La<sub>2</sub>AgAu<sub>3</sub>Al<sub>4</sub> [P-4m2] was studied in DFT-r2SCAN, where its stiffness coefficient c<sub>11</sub> equals 162 GPa, its stiffness coefficient c<sub>12</sub> equals 52.2 GPa, its stiffness coefficient c<sub>13</sub> equals 81.8 GPa, its stiffness coefficient c<sub>33</sub> equals 139 GPa, its stiffness coefficient c<sub>44</sub> equals 49.8 GPa and its stiffness coefficient c<sub>66</sub> equals 32.6 GPa.

CsB3H8 [Cmcm] was studied in DFT-r2SCAN, where its stiffness coefficient c<sub>11</sub> equals 21.6 GPa, its stiffness coefficient c<sub>12</sub> equals 4.3 GPa, its stiffness coefficient c<sub>13</sub> equals 4.5 GPa, its stiffness coefficient c<sub>22</sub> equals 29.2 GPa, its stiffness coefficient c<sub>23</sub> equals 1.8 GPa and its stiffness coefficient c<sub>33</sub> equals 26.6 GPa.

Mn2FeTaO6 [R3] was studied in r2SCAN+U, where its stiffness coefficient c<sub>15</sub> equals 0.3 GPa.

Within r2SCAN+rVV10, C12H9ClN4OS [P-1] is found to have a stiffness coefficient c<sub>11</sub> of 26.9 GPa, a stiffness coefficient c<sub>12</sub> of 9.5 GPa, a stiffness coefficient c<sub>13</sub> of 7.0 GPa, a stiffness coefficient c<sub>22</sub> of 25.3 GPa, a stiffness coefficient c<sub>23</sub> of 16.1 GPa and a stiffness coefficient c<sub>33</sub> of 16.7 GPa.

iridium trifluoride (IrF<sub>3</sub>) [Fd-3m] was studied in DFT-r2SCAN, where its stiffness coefficient c<sub>11</sub> equals 67.9 GPa, its stiffness coefficient c<sub>12</sub> equals 24.5 GPa and its stiffness coefficient c<sub>44</sub> equals 27.0 GPa.

Zr3Ru2Cu [P4/mmm] was studied in DFT-r2SCAN, where its stiffness coefficient c<sub>11</sub> equals 292 GPa, its stiffness coefficient c<sub>12</sub> equals 111 GPa, its stiffness coefficient c<sub>13</sub> equals 110 GPa, its stiffness coefficient c<sub>33</sub> equals 241 GPa, its stiffness coefficient c<sub>44</sub> equals 63.0 GPa and its stiffness coefficient c<sub>66</sub> equals 57.3 GPa.

Within DFT-r2SCAN, Sr3In2Sn4 [C2/m] is found to have a stiffness coefficient c<sub>44</sub> of 14.9 GPa, a stiffness coefficient c<sub>55</sub> of 19.7 GPa, a stiffness coefficient c<sub>66</sub> of 29.4 GPa, a stiffness coefficient c<sub>15</sub> of -0.3 GPa, a stiffness coefficient c<sub>25</sub> of -4.8 GPa and a stiffness coefficient c<sub>35</sub> of -5.1 GPa.

Within DFT-r2SCAN, Mg6Pd5In [Immm] is found to have a stiffness coefficient c<sub>11</sub> of 155 GPa, a stiffness coefficient c<sub>12</sub> of 82.2 GPa, a stiffness coefficient c<sub>13</sub> of 41.6 GPa, a stiffness coefficient c<sub>22</sub> of 97.7 GPa, a stiffness coefficient c<sub>23</sub> of 90.9 GPa and a stiffness coefficient c<sub>33</sub> of 147 GPa.

Within DFT-r2SCAN, calcium ferrite-type magnesium aluminate is found to have a stiffness coefficient c<sub>11</sub> of 360 GPa, a stiffness coefficient c<sub>12</sub> of 92.7 GPa, a stiffness coefficient c<sub>13</sub> of 147 GPa, a stiffness coefficient c<sub>22</sub> of 516 GPa, a stiffness coefficient c<sub>23</sub> of 72.5 GPa and a stiffness coefficient c<sub>33</sub> of 453 GPa.

Mg<sub>3</sub>V<sub>4</sub>(PO<sub>4</sub>)<sub>6</sub> [P-1] was studied in r2SCAN+U, where its stiffness coefficient c<sub>11</sub> equals 309 GPa, its stiffness coefficient c<sub>12</sub> equals 70.3 GPa, its stiffness coefficient c<sub>13</sub> equals 69.1 GPa, its stiffness coefficient c<sub>22</sub> equals 218 GPa, its stiffness coefficient c<sub>23</sub> equals 99.0 GPa and its stiffness coefficient c<sub>33</sub> equals 193 GPa.

Within r2SCAN+rVV10, In<sub>2</sub>Se<sub>5</sub> [Cc] is found to have a stiffness coefficient c<sub>46</sub> of -0.2 GPa.

MgAuAl4Ge2 [R-3m] was studied in DFT-r2SCAN, where its stiffness coefficient c<sub>11</sub> equals 155 GPa, its stiffness coefficient c<sub>12</sub> equals 57.7 GPa, its stiffness coefficient c<sub>13</sub> equals 37.1 GPa, its stiffness coefficient c<sub>33</sub> equals 134 GPa, its stiffness coefficient c<sub>44</sub> equals 28.5 GPa and its stiffness coefficient c<sub>14</sub> equals 4.7 GPa.

Within r2SCAN+U and PBEsol+U, GeV4S8 [F-43m] is found to have a stiffness coefficient c<sub>46</sub> of -0.2 GPa.

Sc<sub>3</sub>Zn [Immm] was studied in DFT-r2SCAN, where its stiffness coefficient c<sub>11</sub> equals 115 GPa, its stiffness coefficient c<sub>12</sub> equals 43.8 GPa, its stiffness coefficient c<sub>13</sub> equals 46.3 GPa, its stiffness coefficient c<sub>22</sub> equals 123 GPa, its stiffness coefficient c<sub>23</sub> equals 14.1 GPa and its stiffness coefficient c<sub>33</sub> equals 139 GPa.

CaFeV(P<sub>2</sub>O<sub>7</sub>)<sub>2</sub> [P1] was studied in r2SCAN+U, where its stiffness coefficient c<sub>24</sub> equals 6.8 GPa, its stiffness coefficient c<sub>25</sub> equals -4.3 GPa, its stiffness coefficient c<sub>26</sub> equals 5.1 GPa, its stiffness coefficient c<sub>34</sub> equals -1.9 GPa, its stiffness coefficient c<sub>35</sub> equals 2.3 GPa and its stiffness coefficient c<sub>36</sub> equals 9.8 GPa.

Within DFT-r2SCAN, Sr<sub>5</sub>SnSi<sub>2</sub> [I4/mcm] is found to have a stiffness coefficient c<sub>11</sub> of 64.3 GPa, a stiffness coefficient c<sub>12</sub> of 20.3 GPa, a stiffness coefficient c<sub>13</sub> of 20.2 GPa, a stiffness coefficient c<sub>33</sub> of 51.3 GPa, a stiffness coefficient c<sub>44</sub> of 26.9 GPa and a stiffness coefficient c<sub>66</sub> of 34.2 GPa.